First-principles data

formula	space group	case	method	remark	result
β′-ZnAg	#221	silver 3d core state, reference: silver, in space group 225	r2SCAN	-	binding energy with respect to E_F 368.95 eV; core-level shift 0.65 eV; initial-state core-level shift 0.72 eV; BE shift due to core-hole screening -0.07 eV
LaY	#187	-	PET-OMat-S (machine-learned potential)	-	lowest optical phonon frequency at Γ (imaginary shown as negative) 55.36 cm^-1
CeTlS2	#166	-	r²SCAN+rVV10	-	magnitude of m_s(Ce) with SOC 0.98 Bohr magnetons; net μ_spin (SOC) 0.99 μB per formula unit
Al2PTaO8	#65	-	HSE06	-	theoretical band gap 3.12 eV
Fr3HF2	#164	-	r2SCAN	-	unit-cell edge length a 4.419 angstrom; unit-cell edge length c 10.90 angstrom; mass per unit volume 6.381 g/cm³; mean nearest-neighbor separation 3.113 angstrom; mean interatomic distance between francium and its 6 nearest neighbouring atoms 3.132 angstrom
Ta4CTe5	C2/m	-	r2SCAN	-	number of 5p electrons per tellurium atom in filled states 4.3; occupied Te 5p band centre relative to E_F -3.34 eV
NbRh	P2/m	-	r2SCAN	-	volume-specific absorption cross-section σ_abs/V of a small sphere in H₂O (400–700 nm) 11 μm²/μm³; volume-specific absorption cross-section σ_abs/V of a small sphere in H₂O (700–1350 nm) 3.9 μm²/μm³
ordered Sn0.25Si0.25Ge0.5	#6	-1% uniaxial strain along [010]	r2SCAN	-	lowest optical phonon frequency at Γ (imaginary shown as negative) 49.13 cm^-1
Co3Sb4O6F6	#146	-	r²SCAN+U and HSE06	-	maximum TSM electromechanical coupling k² 7.8 %; thin-film piezo coefficient e31f (max.) 0.75 C m⁻²; max. energy harvesting FoM 5.2 GPa
B1 BaS	-	vacancy on the Ba sublattice	r²SCAN+rVV10 with HSE06 band edges	further charges may be stable	E_ZPL (electron capture, initial charge +2) 2.06 eV; E_rel (e⁻ capture at q = +2) 1.33 eV; mean phonon energy of the q → q − 1 electron-capture transition with q = +2 20 meV; lower-bound estimate of the Huang–Rhys parameter S for electron trapping in charge state +2 68.2; classical energy barrier to non-radiative electron capture by the defect in charge state +2 0.10 eV; PL peak position for radiative electron capture by the +2 charge state 0.72 eV
InZnAsTe	#160	-	r²SCAN with spin–orbit coupling	-	Δ_SO 0.54 eV; hole-band spin splitting 0.00 meV; conduction-electron spin splitting 2 meV; conduction-band spin-splitting coefficient α 0.47 eV Å
Fm-3m Al(100) on Pm-3m BaSnO3(100)	-	-	r²SCAN+rVV10 with HSE06 band edges	this method failed a lab check: a barrier's change between two metals on one substrate	Schottky barrier to the conduction band -1.46 eV; Schottky barrier to the valence band 4.04 eV